Computed values

PBEsol+SOC run on HfZrGeP (R3m) finished: density of states within about 0.2 eV of the Fermi level = 0.723 states/eV per atom, mean Fermi velocity = 2.803 10⁵ m/s
rev-vdW-DF2 run on Ta5Te2 (I4/mmm) finished: density of states within about 0.2 eV of the Fermi level = 0.727 states/eV per atom
DFT-LDA run on As2Se5 (C2/m) finished: density of states within about 0.2 eV of the Fermi level = 0.074 states/eV per atom
MS0 run on TiMnFe4 (F-43m), +1.12% shear strain between [001] and [110] (remark: doubtful) finished: density of states within about 0.2 eV of the Fermi level = 0.531 states/eV per atom, spin polarisation near the Fermi level = 10.25 %, largest spin moment on one atom = 3.614 μB
DFT (PBEsol) run on TiCu2 (P6/mmm) finished: density of states within about 0.2 eV of the Fermi level = 0.719 states/eV per atom, mean Fermi velocity = 3.992 10⁵ m/s, shear modulus (Hill average) = 64.50 GPa, Young's modulus (Hill average) = 169.6 GPa, elastic constant C11 = 276.5 GPa, elastic constant C12 = 119.6 GPa
DFT (PBEsol) run on Hf2Zr2Al3 (P6/mmm) finished: density of states within about 0.2 eV of the Fermi level = 0.532 states/eV per atom, shear modulus (Hill average) = 83.75 GPa, Young's modulus (Hill average) = 202.6 GPa, elastic constant C11 = 236.6 GPa, elastic constant C12 = 47.73 GPa, elastic constant C13 = 63.20 GPa
r2SCAN meta-GGA run on Pd4Au (Immm), +1.5% biaxial strain in the (010) plane finished: density of states within about 0.2 eV of the Fermi level = 1.682 states/eV per atom, energy relative to the unstrained cell = 1.364 meV/atom, mean in-plane stress, positive in tension = 0.883 GPa
BEEF-vdW run on NbAg3Zn2 (P4/mmm) finished: density of states within about 0.2 eV of the Fermi level = 0.460 states/eV per atom
HISS run on Ni3Te4 (R-3m), at 5 GPa finished: density of states within about 0.2 eV of the Fermi level = 0.475 states/eV per atom
DFT (PBEsol) run on RbCo3O6 (C2/m), +2% biaxial strain in the (010) plane, other dimensions held finished: density of states within about 0.2 eV of the Fermi level = 0.670 states/eV per atom, spin polarisation near the Fermi level = -87.93 %, largest spin moment on one atom = 0.547 μB, energy relative to the unstrained cell = 4.900 meV/atom, mean in-plane stress, positive in tension = 3.202 GPa
r2SCAN meta-GGA run on RhPdO2 (R-3m), -0.8% uniaxial strain along [0001] finished: density of states within about 0.2 eV of the Fermi level = 0.146 states/eV per atom, energy relative to the unstrained cell = 0.772 meV/atom, uniaxial stress, positive in tension = -2.548 GPa
HSE12s run on SrAu2Al2 (P4/nmm) finished: density of states within about 0.2 eV of the Fermi level = 0.379 states/eV per atom